First-principles data

r²SCAN gives Sn3SrO4 (space group P-62c, hexagonal) a minimum tin–oxygen bond distance d_min of 2.07 Å and a minimum strontium–oxygen bond distance d_min of 2.76 Å.
r²SCAN gives CuAgLi (space group Imm2, orthorhombic) a cell volume per atom of 14.2 A^3/atom.
r²SCAN gives YSc3Zn4 (space group P4/mmm) a R at λ = 450 nm of 47 %, a R at λ = 550 nm of 48 %, a R at λ = 633 nm of 51 % and a R at λ = 650 nm of 51 %.
r²SCAN predicts that amorphous B30Cu43Ni16Zr11 alloy (remark: a learned potential made the glass) has a harmonic c_V at 100 K of 0.228 J/g·K, a harmonic c_V at 150 K of 0.310 J/g·K, a harmonic c_V at 200 K of 0.361 J/g·K, a harmonic c_V at 250 K of 0.396 J/g·K, a harmonic c_V at 300 K of 0.419 J/g·K and a harmonic c_V at 400 K of 0.448 J/g·K.
r2SCAN+rVV10 predicts that RbK3Pd2As2 (space group Pm) has a minimum palladium–arsenic bond distance d_min of 2.43 Å, a minimum potassium–arsenic bond distance d_min of 3.33 Å, a d_NN(K–K) of 3.39 Å and a minimum rubidium–arsenic bond distance d_min of 3.40 Å.
r²SCAN predicts that ZnMoHf2 (space group P4/mmm, tetragonal) has a cell volume per atom of 18.2 A^3/atom.
r2SCAN with HSE06 band edges predicts that RhGe in contact with Ge(110) has an E_c − E_F at the interface of 0.642 eV and an E_F − E_v at the interface of 0.0109 eV.
r²SCAN gives Ga3Zn3Zr2 (space group Pmmm, orthorhombic) an EFG tensor eigenvalue V_zz for Zr of -0.45 ×10²¹ V/m², a (V_xx − V_yy)/V_zz at the Zr site of 0.73, a magnitude of the Zr quadrupole coupling constant of 1.91 MHz and a maximum zirconium nuclear quadrupole resonance (NQR) frequency of 0.528 MHz.